Calculated properties

At the r²SCAN level, V$_{4}$WFe (space group P4/mmm, No. 123) shows a states at the Fermi level per eV per atom of its element (V 3d) of 0.68, a states at the Fermi level per eV per atom of its element (W 5d) of 0.57 and a states at the Fermi level per eV per atom of its element (Fe 3d) of 0.22. According to r2SCAN+rVV10, BaLaMn2Se5 (space group P4/mmm) has a states at the Fermi level per eV per atom of its element (Ba 5d) of 0.008, a states at the Fermi level per eV per atom of its element (La 5d) of 0.015, a states at the Fermi level per eV per atom of its element (La 4f) of 0.035, a states at the Fermi level per eV per atom of its element (Mn 3d) of 0.12 and a states at the Fermi level per eV per atom of its element (Se 4p) of 0.14. At the r²SCAN level, LaZn$_{7}$Al$_{5}$ (space group Imm2, No. 44) shows a states at the Fermi level per eV per atom of its element (La 5d) of 0.46, a states at the Fermi level per eV per atom of its element (La 4f) of 0.22, a states at the Fermi level per eV per atom of its element (Zn 3d) of 0.012 and a states at the Fermi level per eV per atom of its element (Al 3p) of 0.24. According to r²SCAN, Ta$_{3}$V$_{2}$Ge$_{3}$ (space group P6$_{3}$/mcm, No. 193) has a states at the Fermi level per eV per atom of its element (Ta 5d) of 1.02, a states at the Fermi level per eV per atom of its element (V 3d) of 0.72, a states at the Fermi level per eV per atom of its element (Ge 4s) of 0.011 and a states at the Fermi level per eV per atom of its element (Ge 4p) of 0.065. At the r²SCAN level, Ca$_{2}$NiIr$_{4}$Ge$_{3}$ (space group P$\bar{4}$m2, No. 115) shows a states at the Fermi level per eV per atom of its element (Ca 3d) of 0.20, a states at the Fermi level per eV per atom of its element (Ni 3d) of 0.95, a states at the Fermi level per eV per atom of its element (Ir 5d) of 0.38, a states at the Fermi level per eV per atom of its element (Ge 4s) of 0.050 and a states at the Fermi level per eV per atom of its element (Ge 4p) of 0.21. At the r²SCAN level, Ca$_{3}$Sn$_{5}$ (space group Cmcm, No. 63) shows a states at the Fermi level per eV per atom of its element (Ca 3d) of 0.29, a states at the Fermi level per eV per atom of its element (Sn 5s) of 0.033 and a states at the Fermi level per eV per atom of its element (Sn 5p) of 0.33. According to r2SCAN+U, Sr$_{2}$Ca$_{2}$MnFe$_{3}$O$_{12}$ (space group Pm, No. 6) has a states at the Fermi level per eV per atom of its element (Sr 4d) of 0.003, a states at the Fermi level per eV per atom of its element (Ca 3d) of 0.004, a states at the Fermi level per eV per atom of its element (Mn 3d) of 0.093, a states at the Fermi level per eV per atom of its element (Fe 3d) of 0.13 and a states at the Fermi level per eV per atom of its element (O 2p) of 0.14. According to r²SCAN, Ag3GeI2F6 (space group C2/m) has a states at the Fermi level per eV per atom of its element (Ag 4d) of 0.57, a states at the Fermi level per eV per atom of its element (Ge 4s) of 0.001, a states at the Fermi level per eV per atom of its element (Ge 4p) of 0.005, a states at the Fermi level per eV per atom of its element (I 5p) of 1.51 and a states at the Fermi level per eV per atom of its element (F 2p) of 0.069. At the r²SCAN level, Au2Zn3Al (space group Cmcm) shows a states at the Fermi level per eV per atom of its element (Au 5d) of 0.053, a states at the Fermi level per eV per atom of its element (Zn 3d) of 0.004 and a states at the Fermi level per eV per atom of its element (Al 3p) of 0.30. At the r²SCAN level, VIrB$_{3}$ (space group Cmcm, No. 63) shows a states at the Fermi level per eV per atom of its element (V 3d) of 1.14, a states at the Fermi level per eV per atom of its element (Ir 5d) of 0.26 and a states at the Fermi level per eV per atom of its element (B 2p) of 0.044. At the r2SCAN+rVV10 level, Ag$_{2}$SbTe$_{2}$ (space group P$\bar{1}$, No. 2) shows a states at the Fermi level per eV per atom of its element (Ag 4d) of 0.003, a states at the Fermi level per eV per atom of its element (Sb 5s) of 0.00, a states at the Fermi level per eV per atom of its element (Sb 5p) of 0.005, a states at the Fermi level per eV per atom of its element (Te 5s) of 0.00 and a states at the Fermi level per eV per atom of its element (Te 5p) of 0.015. According to r²SCAN, Ag$_{6}$Zn$_{5}$Ga (space group Cmmm, No. 65) has a states at the Fermi level per eV per atom of its element (Ag 4d) of 0.038, a states at the Fermi level per eV per atom of its element (Zn 3d) of 0.004, a states at the Fermi level per eV per atom of its element (Ga 4s) of 0.085 and a states at the Fermi level per eV per atom of its element (Ga 4p) of 0.42. According to r²SCAN, NbFeRuZn (space group I$\bar{4}$m2, No. 119) has a states at the Fermi level per eV per atom of its element (Nb 4d) of 0.28, a states at the Fermi level per eV per atom of its element (Fe 3d) of 1.37, a states at the Fermi level per eV per atom of its element (Ru 4d) of 0.56 and a states at the Fermi level per eV per atom of its element (Zn 3d) of 0.020. At the r²SCAN level, RhPd$_{3}$Sn$_{4}$ (space group Pm, No. 6) shows a states at the Fermi level per eV per atom of its element (Rh 4d) of 0.36, a states at the Fermi level per eV per atom of its element (Pd 4d) of 0.14, a states at the Fermi level per eV per atom of its element (Sn 5s) of 0.057 and a states at the Fermi level per eV per atom of its element (Sn 5p) of 0.23. According to r²SCAN, Mg$_{5}$Ag$_{5}$Ga$_{2}$ (space group C2/m, No. 12) has a states at the Fermi level per eV per atom of its element (Ag 4d) of 0.030, a states at the Fermi level per eV per atom of its element (Ga 4s) of 0.087 and a states at the Fermi level per eV per atom of its element (Ga 4p) of 0.36. At the r²SCAN level, ZrTi2Ga2 (space group P4/mbm) shows a states at the Fermi level per eV per atom of its element (Zr 4d) of 0.89, a states at the Fermi level per eV per atom of its element (Ti 3d) of 1.12, a states at the Fermi level per eV per atom of its element (Ga 4s) of 0.008 and a states at the Fermi level per eV per atom of its element (Ga 4p) of 0.19. At the r²SCAN level, Ni$_{3}$InTe$_{2}$ (space group I4/mmm, No. 139) shows a states at the Fermi level per eV per atom of its element (Ni 3d) of 0.52, a states at the Fermi level per eV per atom of its element (In 5s) of 0.096, a states at the Fermi level per eV per atom of its element (In 5p) of 0.23, a states at the Fermi level per eV per atom of its element (Te 5s) of 0.030 and a states at the Fermi level per eV per atom of its element (Te 5p) of 0.35. According to r²SCAN, Hf$_{2}$TaPt$_{9}$ (space group P4/mmm, No. 123) has a states at the Fermi level per eV per atom of its element (Hf 5d) of 0.40, a states at the Fermi level per eV per atom of its element (Ta 5d) of 2.30 and a states at the Fermi level per eV per atom of its element (Pt 5d) of 0.22. According to r²SCAN, BaAg (space group Pm-3m) has a states at the Fermi level per eV per atom of its element (Ba 5d) of 1.26 and a states at the Fermi level per eV per atom of its element (Ag 4d) of 0.036. According to r²SCAN, Mg$_{3}$Zn$_{9}$Ga$_{2}$ (space group Immm, No. 71) has a states at the Fermi level per eV per atom of its element (Zn 3d) of 0.007, a states at the Fermi level per eV per atom of its element (Ga 4s) of 0.062 and a states at the Fermi level per eV per atom of its element (Ga 4p) of 0.34. According to r²SCAN, Y2Ni2Al3 (space group C2/m) has a states at the Fermi level per eV per atom of its element (Y 4d) of 0.93, a states at the Fermi level per eV per atom of its element (Ni 3d) of 0.43 and a states at the Fermi level per eV per atom of its element (Al 3p) of 0.38. According to r²SCAN, NiAg$_{2}$Au$_{8}$ (space group C2/m, No. 12) has a states at the Fermi level per eV per atom of its element (Ni 3d) of 1.42, a states at the Fermi level per eV per atom of its element (Ag 4d) of 0.045 and a states at the Fermi level per eV per atom of its element (Au 5d) of 0.087. At the r²SCAN level, Ba$_{2}$Ag$_{3}$Zn$_{4}$In (space group P$\bar{4}$m2, No. 115) shows a states at the Fermi level per eV per atom of its element (Ba 5d) of 0.97, a states at the Fermi level per eV per atom of its element (Ag 4d) of 0.041, a states at the Fermi level per eV per atom of its element (Zn 3d) of 0.006, a states at the Fermi level per eV per atom of its element (In 5s) of 0.038 and a states at the Fermi level per eV per atom of its element (In 5p) of 0.82. According to r²SCAN, CsRu$_{2}$O$_{8}$ (space group R$\bar{3}$m, No. 166) has a states at the Fermi level per eV per atom of its element (Ru 4d) of 1.27 and a states at the Fermi level per eV per atom of its element (O 2p) of 0.53.